Simulation summary

the niobium nickel antimonide Nb2NiSb (space group #11) was studied in r2SCAN, where its density of states N(E) averaged over approximately EF ± 0.2 eV equals 0.731 states/eV per atom, its G_Hill equals 46.11 GPa, its polycrystalline Young's modulus (Hill) equals 126.9 GPa, its νH equals 0.376, its vL (polycrystal) equals 5.129 km/s and its transverse wave speed cT in a polycrystalline solid equals 2.290 km/s. the tantalum rhenium molybdenum phosphide TaRe2MoP4 (space group #156) was studied in optB86b-vdW, where its density of states N(E) averaged over approximately EF ± 0.2 eV equals 0.548 states/eV per atom. the Nb-Ta-V compound NbTaV (space group #74) (shear strain of +4.5% between the [100] and [001] directions) was studied in HSE06, where its density of states N(E) averaged over approximately EF ± 0.2 eV equals 0.866 states/eV per atom, its E_strain equals 4.422 meV atom⁻¹ and its shearing stress equals 2.031 GPa. the vanadium ruthenium palladium silicide VRuPdSi3 (space group #25) was studied in HSE06, where its density of states N(E) averaged over approximately EF ± 0.2 eV equals 0.345 states/eV per atom. the Cd-Cu compound CdCu (space group #123) was studied in WC, where its density of states N(E) averaged over approximately EF ± 0.2 eV equals 0.254 states/eV per atom and its Fermi-surface average of vF equals 13.76 10⁵ m/s. the W-Ru-Co compound W2RuCo5 (space group #38) (uniaxial [010] strain of -1.5%) was studied in r2SCAN, where its density of states N(E) averaged over approximately EF ± 0.2 eV equals 0.842 states/eV per atom, its E_strain equals 3.841 meV atom⁻¹ and its uniaxial stress (tension positive) equals -7.033 GPa. the Nb-Cu compound NbCu3 (space group #221) was studied in PBEsol+SOC, where its density of states N(E) averaged over approximately EF ± 0.2 eV equals 1.644 states/eV per atom and its maximum on-site orbital magnetic moment (absolute value) equals 0.009 μ_B. Within r2SCAN, Ge2Si5C (space group Cm) is found to have a density of states N(E) averaged over approximately EF ± 0.2 eV of 0.027 states/eV per atom. Within HSE06, Li2Hg2PSb (space group #160) (uniaxial [1-100] strain of -1%) is found to have a density of states N(E) averaged over approximately EF ± 0.2 eV of 0.033 states/eV per atom, an E_strain of 0.427 meV atom⁻¹ and a uniaxial stress (tension positive) of -0.625 GPa. the Pd-Mg-Cu compound Pd3MgCu2 (space group #164) was studied in PBEsol, where its density of states N(E) averaged over approximately EF ± 0.2 eV equals 0.408 states/eV per atom, its G_Hill equals 52.22 GPa, its polycrystalline Young's modulus (Hill) equals 140.5 GPa, its elastic stiffness c11 equals 227.0 GPa, its elastic stiffness c12 equals 105.5 GPa and its elastic stiffness c13 equals 106.4 GPa. the Ru-Ni-Al compound Ru2NiAl3 (space group #164) (+4.5% equibiaxial strain in (0001), other strain components zero) was studied in rSCAN, where its density of states N(E) averaged over approximately EF ± 0.2 eV equals 0.245 states/eV per atom. the silver copper bismuth selenide AgCu2BiSe4 (space group #121) was studied in PBEsol, where its density of states N(E) averaged over approximately EF ± 0.2 eV equals 0.600 states/eV per atom, its G_Hill equals 13.56 GPa, its polycrystalline Young's modulus (Hill) equals 37.96 GPa, its elastic stiffness c11 equals 72.72 GPa, its elastic stiffness c12 equals 57.77 GPa and its elastic stiffness c13 equals 57.07 GPa. rhombohedral praseodymium orthoaluminate was studied in rMS-RPBEl (remark: doubtful: the cell isn't fully relaxed), where its density of states N(E) averaged over approximately EF ± 0.2 eV equals 1.105 states/eV per atom, its spin polarisation near the Fermi level equals 100 % and its largest atomic spin magnetic moment equals 1.894 μ_B. Within BLYP, VMoNi8 (space group P4/m) is found to have a density of states N(E) averaged over approximately EF ± 0.2 eV of 1.145 states/eV per atom. Within TASK, the Cs-Zn compound CsZn2 (space group #74) (lattice fixed to that of CsHg2) is found to have a density of states N(E) averaged over approximately EF ± 0.2 eV of 0.530 states/eV per atom. Within PBEsol, a (11-20)-oriented surface of hafnium gallium carbide Hf2GaC (space group #166) (film thickness 6.5 Å) (remark: doubtful) is found to have a density of states N(E) averaged over approximately EF ± 0.2 eV of 0.706 states/eV per atom.